We ran r²SCAN+rVV10 on tetragonal Ba1 Ca2 Tl1 (I-4, no. 82) and found that its unit cell volume is 1265 Å³, its number of formula units Z is 8 and its volume per atom is 39.54 Å³. We ran PBE+D3(BJ) on monoclinic Pt1 Se4 Ta1 (P2/m, no. 10) and found that its unit cell volume (Z = 1) is 130.4 Å³. We ran PET-OMat-S (machine-learned potential) on monoclinic ordered Sn0.5Ge0.5Se2 (C2, no. 5) and found that its unit cell volume is 386.4 Å³ and its number of atoms in the cell is 12. We ran PET-OMat-S (machine-learned potential) on monoclinic C1 Zr2 (C2/m, no. 12) and found that its unit cell volume (6 atoms) is 104.0 Å³. We ran PET-MAD-S 1.6 (machine-learned potential) on hexagonal H1 P1 Zn2 (P-6m2, no. 187) and found that its unit cell volume (Z = 1) is 64.18 Å³. We ran LDA on monoclinic Al1 In1 S2 Se2 Zn1 (C2, no. 5) and found that its unit cell volume (14 atoms) is 320.5 Å³. When P-Ti3AlC is calculated with PET-MAD-S 1.6 (machine-learned potential), the unit cell volume is 72.37 Å³ and the number of atoms in the cell is 5. We ran HSE06 on orthorhombic Ag7 Cu1 (Fmmm, no. 69) and found that its unit cell volume (32 atoms) is 546.2 Å³. When alpha-PbO2-type SnO2 is calculated with PBE, the unit cell volume is 148.0 Å³ and the number of atoms in the cell is 12. We ran r2SCAN on Ca2La3Fe2Nb2P2N7 (I4/mmm) and found that its unit cell volume is 566.3 Å³ and its number of atoms in the cell is 36. We ran r2SCAN on rhombohedral C1 N1 Th2 (R-3m, no. 166) and found that its unit cell volume (hexagonal axes, Z = 3) is 220.9 Å³. We ran SevenNet-0 (machine-learned potential) on orthorhombic Ni2 Pd1 Pt1 V2 (Pmm2, no. 25) and found that its unit cell volume is 77.35 Å³, its number of atoms in the cell is 6 and its volume per atom is 12.89 Å³. We ran SevenNet-l3i5 (machine-learned potential) on rhombohedral ordered ZnS0.5Se0.5 (R3m, no. 160) and found that its unit cell volume (hexagonal axes) is 263.0 Å³ and its number of atoms in the cell is 12. When Cr2HfTiN4 (P2/m) is calculated with PBE, the unit cell volume (8 atoms) is 77.94 Å³ and the volume per atom is 9.743 Å³. We ran PBEsol on orthorhombic Au3 Na1 Te4 Zr1 (Imm2, no. 44) and found that its unit cell volume is 1075 Å³ and its number of atoms in the cell is 36. We ran r2SCAN on monoclinic Ag2 Hg1 S2 Se2 Sn1 (C2, no. 5) and found that its unit cell volume is 844.0 Å³ and its number of atoms in the cell is 32. When orthorhombic As2 Na6 O12 Rb3 Sb1 (I222, no. 23) is calculated with PBEsol, the unit cell volume (Z = 2) is 777.4 Å³ and the volume per atom is 16.20 Å³. When tetragonal Co2 In1 S2 (I4/mmm, no. 139) is calculated with PBEsol, the unit cell volume is 164.8 Å³ and the number of atoms in the cell is 10. We ran optB88-vdW on LaAuSe2 (Pnnm) and found that its unit cell volume is 227.9 Å³ and its number of formula units Z is 2. We ran EAM (force field) on rhombohedral Co3 Cu2 (R-3m, no. 166) and found that its unit cell volume (hexagonal axes) is 171.4 Å³ and its number of atoms in the cell is 15. When orthorhombic N4 Nb1 Ta2 V1 (Pmm2, no. 25) is calculated with PBEsol, the unit cell volume is 81.03 Å³ and the number of formula units Z is 1. When BaCu4P2 (R-3m) is calculated with r2SCAN, the unit cell volume (hexagonal axes, 21 atoms) is 348.7 Å³. When trigonal Cu1 Hg3 Pd5 (P-31m, no. 162) is calculated with r2SCAN, the unit cell volume (18 atoms) is 294.1 Å³. We ran r²SCAN+U on triclinic Cs3 Ni1 O6 (P-1, no. 2) and found that its unit cell volume is 455.8 Å³ and its number of atoms in the cell is 20.